Ca2BiVO6 [Cmc21], Bi-on-Ca antisite / hybrid DFT (HSE06) / (+/0) charge transition level above the VBM: 2.77 eV / (+/0) charge transition level below the CBM: 1.43 eV / (0/-) charge transition level above the VBM: 4.14 eV / (0/-) charge transition level below the CBM: 0.06 eV
Tl3BS3 [P21/m], S self-interstitial / r2SCAN with HSE06 band edges (remark: further charges may be stable) / (0/2-) charge transition level above the VBM: 1.09 eV / (0/2-) charge transition level below the CBM: 0.66 eV
alpha-triphosphorus pentanitride [C2/c], S substitutional on N, crystallographic site 4a located at 0, 0, 0 / r2SCAN with HSE06 band edges / (+/-) charge transition level above the VBM: 2.97 eV / (+/-) charge transition level below the CBM: 2.09 eV / (-/3-) charge transition level above the VBM: 3.31 eV / (-/3-) charge transition level below the CBM: 1.75 eV
β-Si3N4 [P63/m], C on Si's site next to Hf on Si's site / hybrid DFT (HSE06) / (2-/3-) charge transition level above the VBM: 4.69 eV / (2-/3-) charge transition level below the CBM: 1.09 eV
Bi2(SeO3)2(SeO4) [C2/c], Se monovacancy, crystallographic site 8f, atomic coordinates (0.13, 0.43, 0.47) / hybrid DFT (HSE06) (remark: further charges may be stable) / (2+/+) charge transition level above the VBM: 0.06 eV / (2+/+) charge transition level below the CBM: 4.93 eV
indium nitrate [Cc], Sn substitutional on In / hybrid DFT (HSE06) / (+/-) charge transition level above the VBM: 2.72 eV / (+/-) charge transition level below the CBM: 2.58 eV
a-O60Y40, C substitutional on Y, site-averaged / hybrid DFT (HSE06) (remark: this method failed its lab check; a learned potential made the glass) / (+/0) charge transition level above the VBM: 4.48 eV / (+/0) charge transition level below the CBM: 0.68 eV / (0/-) charge transition level above the VBM: 2.36 eV / (0/-) charge transition level below the CBM: 2.80 eV / (+/-) charge transition level above the VBM: 3.42 eV / (+/-) charge transition level below the CBM: 1.74 eV
calcium fluoride [Fm-3m], F self-interstitial complexed with the F self-interstitial / hybrid DFT (HSE06) / (+/0) charge transition level above the VBM: 1.02 eV / (+/0) charge transition level below the CBM: 8.43 eV / (0/-) charge transition level above the VBM: 2.01 eV / (0/-) charge transition level below the CBM: 7.44 eV / (-/2-) charge transition level above the VBM: 2.29 eV / (-/2-) charge transition level below the CBM: 7.16 eV
BaMgTe2 [Pnma], interstitial H / DD-RSH-CAM / (+/-) charge transition level above the VBM: 1.07 eV / (+/-) charge transition level below the CBM: 1.20 eV
Mg6CdZnO8 [P4/mmm], Mg vacancy, site 1a at 0 0 0 / hybrid DFT (HSE06) / (0/-) charge transition level above the VBM: 0.04 eV / (0/-) charge transition level below the CBM: 2.92 eV / (-/2-) charge transition level above the VBM: 0.17 eV / (-/2-) charge transition level below the CBM: 2.79 eV
Ag6Mo10O33 [P-1], O monovacancy, 2i site at (0.11, 0.67, 0.02) / DD-RSH-CAM (remark: further charges may be stable) / (2+/0) charge transition level above the VBM: 2.91 eV / (2+/0) charge transition level below the CBM: 1.34 eV
CsDyS4 [P4/nbm], Br substitutional on S / DD-RSH-CAM (remark: 4f levels left out) / (+/0) charge transition level above the VBM: 0.96 eV / (+/0) charge transition level below the CBM: 1.57 eV / (0/-) charge transition level above the VBM: 1.03 eV / (0/-) charge transition level below the CBM: 1.50 eV
Y2(CO3)3 [I213], Co on Y's site / hybrid DFT (HSE06) (remark: further charges may be stable) / (-/2-) charge transition level above the VBM: 6.76 eV / (-/2-) charge transition level below the CBM: 0.97 eV
NbS3-I [P-1], interstitial H / r2SCAN+rVV10 with HSE06 band edges (remark: further charges may be stable) / (+/-) charge transition level above the VBM: 0.54 eV / (+/-) charge transition level below the CBM: 0.55 eV
A-type lanthana, F substitutional on O complexed with a Zr substitutional on La / PBE0 / (2+/+) charge transition level above the VBM: 5.02 eV / (+/0) charge transition level above the VBM: 5.05 eV
dolomite calcium magnesium carbonate, Pm substitutional on Ca / r2SCAN with HSE06 band edges (remark: 4f levels left out) / (+/0) charge transition level above the VBM: 5.26 eV / (+/0) charge transition level below the CBM: 1.95 eV / (0/-) charge transition level above the VBM: 5.64 eV / (0/-) charge transition level below the CBM: 1.57 eV / (-/2-) charge transition level above the VBM: 6.64 eV
Ag2InAlSe4 [I-4], Si substitutional on Al / r2SCAN+rVV10 with HSE06 band edges / (+/0) charge transition level above the VBM: 1.59 eV / (+/0) charge transition level below the CBM: 0.02 eV
SnB2O3F2 [P31m], O-on-F antisite / hybrid DFT (HSE06) / (+/0) charge transition level above the VBM: 0.31 eV / (+/0) charge transition level below the CBM: 5.50 eV / (0/-) charge transition level above the VBM: 0.99 eV / (0/-) charge transition level below the CBM: 4.81 eV
CaZrV2O8 [I-4m2], N substitutional on O, 8i site at (0.2, 0, 0.66) / DD-RSH-CAM (remark: further charges may be stable) / (3+/2+) charge transition level above the VBM: 2.27 eV / (3+/2+) charge transition level below the CBM: 3.08 eV / (2+/+) charge transition level above the VBM: 2.36 eV / (2+/+) charge transition level below the CBM: 2.99 eV / (+/0) charge transition level above the VBM: 2.58 eV / (+/0) charge transition level below the CBM: 2.78 eV
TmAcWO6 [P312], Mn substitutional on W / r2SCAN with HSE06 band edges (remark: 4f levels left out) / (-/2-) charge transition level above the VBM: 1.47 eV / (-/2-) charge transition level below the CBM: 3.21 eV / (2-/3-) charge transition level above the VBM: 4.25 eV
valentinite (antimony(III) oxide), Fe substitutional on Sb / hybrid DFT (HSE06) (remark: further charges may be stable) / (+/0) charge transition level above the VBM: 0.15 eV / (+/0) charge transition level below the CBM: 3.05 eV / (0/-) charge transition level above the VBM: 0.82 eV / (0/-) charge transition level below the CBM: 2.37 eV / (-/3-) charge transition level above the VBM: 3.15 eV / (-/3-) charge transition level below the CBM: 0.05 eV
AlGeO3 [P-31m], N substitutional on O / hybrid DFT (HSE06) / (0/-) charge transition level above the VBM: 2.43 eV / (0/-) charge transition level below the CBM: 2.60 eV
Ba4Ga2O7 [P21/c], O vacancy, site 4e at 0.01 0.66 0.18 / r2SCAN with HSE06 band edges (remark: further charges may be stable) / (2+/0) charge transition level above the VBM: 3.11 eV / (2+/0) charge transition level below the CBM: 1.93 eV
Ba4Sn3O10 [I4/mmm], Pm substitutional on Ba, crystallographic site 4e, x/a = 0, y/b = 0, z/c = 0.3 / r2SCAN with HSE06 band edges (remark: further charges may be stable; 4f levels left out) / (+/0) charge transition level above the VBM: 3.11 eV / (+/0) charge transition level below the CBM: 0.01 eV